Calculated properties

formula  symmetry  theory  result
BClHo₄O₇  P2₁/c  r2SCAN  electron density of states mass 7.6 m_e; effective density of conduction states at 300 K 5.3e+20 per cm³; distance to the next conduction band 0.00 eV; hole mass 7.3 m_e; hole density of states mass 6.1 m_e; effective density of valence states at 300 K 3.7e+20 per cm³
In₂O₉Sc₄  P3̄c1  HSE06  net magnetic moment 0.00 μB/atom
B₆CaHfO₁₈Sr₆  R3̄  r2SCAN  distance to the next valence band 0.00 eV
SbSrZr  I4/mmm  HSE06  elastic constant C33 62.08 GPa; elastic constant C44 31.87 GPa; Poisson's ratio (Hill average) 0.231; longitudinal speed of sound in a polycrystal 3.985 km/s; transverse speed of sound in a polycrystal 2.356 km/s; elastic Debye temperature 250.9 K